brownmillerite barium indate, 300 K | r2SCAN meta-GGA | size of cubic forces relative to harmonic forces in per cent for classical thermal motion: 20 | Γ_4ph as a percentage of Γ_total for heat-carrying phonons: 8 | tunnelling contribution as a percentage of thermal conductivity: 13
rhombohedral LaAlO3 (R-3c), at 300 K | r2SCAN meta-GGA | size of cubic forces relative to harmonic forces in per cent for classical thermal motion: 12 | Γ_4ph as a percentage of Γ_total for heat-carrying phonons: 10 | tunnelling contribution as a percentage of thermal conductivity: 8
In(TeO3)F (P2_1/c), 300 K | r2SCAN+rVV10 | size of cubic forces relative to harmonic forces in per cent for classical thermal motion: 15 | Γ_4ph as a percentage of Γ_total for heat-carrying phonons: 7 | tunnelling contribution as a percentage of thermal conductivity: 9
MgGaAlO4 (P4122), at 300 K | r2SCAN meta-GGA | size of cubic forces relative to harmonic forces in per cent for classical thermal motion: 14 | Γ_4ph as a percentage of Γ_total for heat-carrying phonons: 2 | tunnelling contribution as a percentage of thermal conductivity: 3